Formula; Space group; Theory; Result
ordered Zr0.5Ti2.5C2; P3m1, trigonal; DFT (r2SCAN); "unit cell volume (10 atoms) 128.6 Å³; volume per atom 12.86 Å³"
Sr2PBr; I41/amd, tetragonal; hybrid DFT (HSE06); "unit cell volume 506.6 Å³; number of atoms in the cell 16"
TiCr3Mg2S8; R-3m, rhombohedral; DFT (r2SCAN); "unit cell volume (hexagonal axes) 804.7 Å³; number of atoms in the cell 42"
PtPd14Te; Amm2, orthorhombic; DFT (r2SCAN); "unit cell volume (Z = 2) 491.5 Å³; volume per atom 15.36 Å³"